At the r²SCAN level, Al4 Ga1 (R-3m) shows a net moment of 0.00 μB/formula unit. At the rVV10 level, H2NiO2 (P-3m1) (remark: other calculations of this phase find no net moment) shows a net moment m per formula unit of 2.0 Bohr magnetons.